Simulation summary

According to r2SCAN, CoPtAl [Cmcm] has a gain of a spin spiral over the lowest collinear order of 0.0 meV per magnetic atom, a twist of the spin spiral of 0 ° per nm and an angle from collinear of the spiral's nearest spins that turn of 0.00 °. At the r2SCAN level, rhombohedral InFeO<sub>3</sub> [R3m] shows a gain of a spin spiral over the lowest collinear order of 10.8 meV per magnetic atom, a twist of the spin spiral of 359 ° per nm, a period of the spin spiral of 10 Å and an angle from collinear of the spiral's nearest spins that turn of 61 °.